Calculated properties

compound, space group, case, functional, remark, result
HfTiB2, P21/m, "neutral Ti vacancy, 32-atom cell", PBEsol, -, density of states within about 0.4 eV of the Fermi level 0.555 states/eV per atom
TaNbCo4, F-43m, "W-on-Nb substitution (W_Nb), substituted fraction x = 1/4", PBEsol, -, density of states within about 0.4 eV of the Fermi level 1.471 states/eV per atom; spin polarisation near the Fermi level -4.79 %
Mg2Pb, Fm-3m, "Cu-on-Mg substitution (Cu_Mg), substituted fraction x = 1/16", r²SCAN, -, density of states within about 0.4 eV of the Fermi level 0.133 states/eV per atom
ScTaSbP, P6_3mc, -, PBEsol, -, density of states within about 0.4 eV of the Fermi level 0.278 states/eV per atom; energy relative to the P-6m2 order with 30% unlike pairs -43.74 meV/atom
Nb2TiCN2, Pm, -, PBEsol, -, density of states within about 0.4 eV of the Fermi level 0.447 states/eV per atom
Al2Co, P4/mmm, -, r²SCAN, -, density of states within about 0.4 eV of the Fermi level 0.394 states/eV per atom
RuPd3, Pm-3m, -, PW91, -, density of states within about 0.4 eV of the Fermi level 1.503 states/eV per atom
CoNi3Al4, Im-3m, -, LDA, -, density of states within about 0.4 eV of the Fermi level 0.555 states/eV per atom; largest spin moment on one atom 0.000 μB
TiMo2RuCN, Pmm2, "(2,2) superlattice", r²SCAN, -, density of states within about 0.4 eV of the Fermi level 0.526 states/eV per atom
ScGeSbTe4, Cm, -, r²SCAN, doubtful, density of states within about 0.4 eV of the Fermi level 0.090 states/eV per atom
WC-type NbN, P-6m2, -, RPBE, -, density of states within about 0.4 eV of the Fermi level 0.130 states/eV per atom
Ti3CN2, P-3m1, "Hf-on-Ti substitution (Hf_Ti) (next to 3 C and 3 N), 16.7% Hf-doped", PBEsol, -, density of states within about 0.4 eV of the Fermi level 0.351 states/eV per atom